First-principles data

Q: What does GGA-PBEsol give for the (11-20) surface of Sc15VRu8OsPt7 [R3m]?
A: The surface energy is 1.99 J/m².

Q: What does r²SCAN give for a (012) slab of CrCoB [Pnma]?
A: The surface energy is 3.09 J/m².

Task: estimate the r²SCAN result for a (110) slab of LiBiO$_{3}$ [Pccn].
Answer: surface energy 0.94 J/m²

Q: What does GGA-PBEsol give for a (10$\bar{1}$0) slab of ScNb$_{2}$B$_{6}$ [P6/mmm] (slab thickness = 18.6 Å)?
A: The surface energy is 3.89 J/m².

Q: What does r²SCAN+D4 give for a (10$\bar{1}$7) slab of Sb$_{4}$Te$_{3}$ [R$\bar{3}$m]?
A: The surface energy is 0.35 J/m².

Task: estimate the r²SCAN+rVV10 result for a (100) slab of SiSeS [P2$_{1}$/c].
Answer: surface energy 0.12 J/m²

Q: What does GGA-PBEsol give for the (100) surface of Ga3P2As [C2/m] (11.8 Å film)?
A: The surface energy is 0.78 J/m².

Q: What does r²SCAN give for the (100) surface of L10 NiCu [P4/mmm]?
A: The surface energy is 2.08 J/m².